r2SCAN with HSE06 band edges predicts that a substitutional P impurity at the Si site (P<sub>Si</sub>) in orthorhombic B<sub>3</sub>Si (space group Imma) (Wyck. 8i, x/a = 0.23, y/b = 0.25, z/c = 0.56) (remark: further charges may be stable) has a zero phonon line (hole capture at charge 0) of 1.59 eV, a relaxation energy (hole capture at charge 0) of 0.42 eV, a mean phonon energy (hole capture at charge 0) of 47 meV, a lower bound on the Huang Rhys factor (hole capture at charge 0) of 8.9, a classical barrier to nonradiative capture (hole capture at charge 0) of 0.83 eV and an emission peak if radiative (hole capture at charge 0) of 1.18 eV.

r2SCAN gives monoclinic Al<sub>6</sub>La<sub>4</sub>O<sub>15</sub> (space group C2/c) a shear modulus of 32.7 GPa, a Young's modulus of 87.1 GPa, a Poisson ratio of 0.33, a density of 4.71 g/cm³, a hydrostatic bulk modulus of 82.8 GPa and a universal anisotropy index of 0.91.